Within r2SCAN+U, monoclinic LiMnCrO$_3$ (space group No. 5) is found to have a volume of the conventional unit cell (Z = 4) of 229.0 Å³ and a volume per atom of 9.540 Å³.
Within LDA, orthorhombic TaHfSi (space group No. 69) is found to have a volume of the conventional unit cell (24 atoms) of 395.0 Å³ and a volume per atom of 16.46 Å³.
monoclinic TaTi$_2$Se$_6$ (space group No. 12) was studied in r2SCAN+rVV10, where its volume of the conventional unit cell (18 atoms) equals 398.2 Å³.
Within r²SCAN, hexagonal Zr$_6$PdSn$_2$ (space group No. 189) is found to have a volume of the conventional unit cell (9 atoms) of 198.9 Å³.
Within rVV10, tetragonal Co$_2$CrS$_4$ (space group No. 111) is found to have a volume of the conventional unit cell of 132.9 Å³ and a number of formula units Z of 1.
cubic Na$_3$TeF (space group No. 221) was studied in LDA, where its volume of the conventional unit cell equals 95.70 Å³ and its number of atoms in the cell equals 5.
orthorhombic Ba$_4$Cu$_3$AuAs$_4$ (space group No. 44) was studied in GGA-PBEsol, where its volume of the conventional unit cell equals 602.1 Å³, its number of formula units Z equals 2 and its volume per atom equals 25.09 Å³.
Within r2SCAN+rVV10, rhombohedral TaNb$_2$WC$_4$ (space group No. 160) is found to have a volume of the conventional unit cell (hexagonal axes, Z = 3) of 262.3 Å³ and a volume per atom of 10.93 Å³.
Within GGA-PBE, YSc5Ni2 (space group Amm2) is found to have a volume of the conventional unit cell (16 atoms) of 346.9 Å³.
Within PET-OMAD-S (machine-learned potential), tetragonal BaCa$_4$Cd (space group No. 123) is found to have a volume of the conventional unit cell of 230.7 Å³, a number of atoms in the cell of 6 and a volume per atom of 38.44 Å³.
Within r2SCAN+rVV10, orthorhombic BaLuAgSe$_3$ (space group No. 63) is found to have a volume of the conventional unit cell (Z = 4) of 624.0 Å³.
tetragonal Mg$_2$La$_3$Ag (space group No. 123) was studied in r²SCAN, where its volume of the conventional unit cell (Z = 1) equals 180.6 Å³ and its volume per atom equals 30.10 Å³.
Zn2Ni7O10 (space group C2/m) was studied in r2SCAN+U, where its volume of the conventional unit cell (Z = 2) equals 362.1 Å³ and its volume per atom equals 9.530 Å³.
Within r²SCAN, La2PtCuP2 (space group P-6m2) is found to have a volume of the conventional unit cell (Z = 1) of 125.3 Å³.
Within GGA-PBEsol, monoclinic SrCuNiP$_2$ (space group No. 5) is found to have a volume of the conventional unit cell of 462.7 Å³, a number of formula units Z of 6 and a volume per atom of 15.42 Å³.
Within AM05, trigonal Pd$_3$Mg$_2$In (space group No. 164) is found to have a volume of the conventional unit cell (Z = 1) of 97.51 Å³.